Computed values

Compound; Space group; Functional; Result
Li2PbNb2O7; No. 139; DFT-PBE; volume of the unit cell (24 atoms) 292.7 Å³
PbGeCSe; No. 160; DFT (LDA); volume of the unit cell (hexagonal axes, 12 atoms) 225.4 Å³
CaNiF6; R-3; AM05; volume of the unit cell (hexagonal axes, Z = 3) 324.2 Å³
MoS; P63/m; r2SCAN+D4; "volume of the unit cell 246.4 Å³; number of formula units Z 6"
Ag2CdGeTe2Se2; No. 5; HSE06+D3; volume of the unit cell (16 atoms) 444.5 Å³
Mg(BF4)I; P3; DFT (r2SCAN); "volume of the unit cell 131.0 Å³; number of formula units Z 1"
Nb3Co2In3; P-62m; MACE-MPA-0 (machine-learned potential); "volume of the unit cell 137.7 Å³; number of formula units Z 1; volume per atom 17.22 Å³"
KNdGeS4; No. 4; r2SCAN+rVV10; volume of the unit cell (Z = 2) 360.4 Å³
HfZrGeTiO8; No. 82; MACE-MPA-0+D3(BJ) (machine-learned potential); "volume of the unit cell 250.1 Å³; number of atoms in the cell 24; volume per atom 10.42 Å³"
Ta3Ni9Al4; Pm-3m; DFT (r2SCAN); "volume of the unit cell (16 atoms) 202.6 Å³; volume per atom 12.66 Å³"
ScPb2NbO6; No. 25; DFT-PBEsol; "volume of the unit cell 136.5 Å³; number of atoms in the cell 10"
Cs2SnTe3; No. 12; hybrid DFT (HSE06); "volume of the unit cell 1217 Å³; number of atoms in the cell 24"
RuI3; P-31m; BEEF-vdW; "volume of the unit cell 299.1 Å³; number of atoms in the cell 8"
Mo; Pm-3n; PET-MAD-S 1.6 (machine-learned potential); "volume of the unit cell 126.7 Å³; number of atoms in the cell 8"
scheelite-type NaTcO4; I41/a; DFT (LDA); volume of the unit cell (Z = 4) 300.5 Å³
In2GaAlN4; No. 8; PET-MAD-S 1.6 (machine-learned potential); "volume of the unit cell 210.5 Å³; number of formula units Z 2"
rock-salt TiN; Fm-3m; revTPSS; volume of the unit cell (8 atoms) 76.32 Å³
MgRuB; Fddd; DFT (r2SCAN); "volume of the unit cell 625.9 Å³; number of atoms in the cell 48"
Ni3MnFe2O8; No. 160; DFT (r2SCAN); "volume of the unit cell (hexagonal axes) 420.8 Å³; number of atoms in the cell 42"
NaLiSe; No. 129; DFT-PBEsol; volume of the unit cell (6 atoms) 118.3 Å³
Sc4H11F; No. 8; DFT (r2SCAN); volume of the unit cell (Z = 2) 247.1 Å³
SnGeSi6; P-42m; GFN1-xTB (tight binding); volume of the unit cell (8 atoms) 186.4 Å³
BaTeI; Immm; SevenNet-0 (machine-learned potential); volume of the unit cell (Z = 4) 540.5 Å³
ferroelectric thiourea (CH4N2S); -; HSE06+D3; "volume of the unit cell 349.6 Å³; number of atoms in the cell 32"